Computed values

formula	symmetry	theory	peak forward tunneling current density [log₁₀ of A/cm²]	zero-bias tunneling resistance [log₁₀ of Ω cm²]	J_tunnel at 0.3 V reverse bias [log₁₀ of A/cm²]
orthorhombic RbCu5S3	Pmma, no. 51	Kwant, on bands from HSE06 with spin-orbit coupling	-0.63	-1.7	3.6